compound & symmetry & method & G [GPa] & elastic modulus (E) [GPa] & Poisson ratio & crystal density [g/cc] & modulus of hydrostatic compression [GPa] & elastic anisotropy index Aᵁ \\
\hline
TiNb2AlB8 & P6/mmm & r2SCAN meta-GGA & 192 & 460 & 0.20 & 5.41 & 248 & 0.54 \\